{"compound": "CdSe4SnZn", "space_group": "#82", "method": "r²SCAN", "unit cell volume (Z = 2) [Å³]": 384.8}